## rhombohedral Zn12TiS13 (R3)
HSE06 hybrid DFT results
conventional cell volume (hexagonal axes, Z = 3): 1580 Å³

## CsSr2BiO5 (Immm)
HSE06 hybrid DFT results
unit cell volume (18 atoms): 316.9 Å³